Formula; Symmetry; System; Method; Remark; Result
YRu2SiC; Cmcm; -; r²SCAN; -; volume 14.9 Å³/atom
BaIn2O4 (barium indium oxide); P21/c; Mg_In center, 4e site (0.08, 0.24, 0.19); r²SCAN with HSE06 band edges; further charges may be stable; emission width at 300 K (electron capture at charge 0) 0.48 eV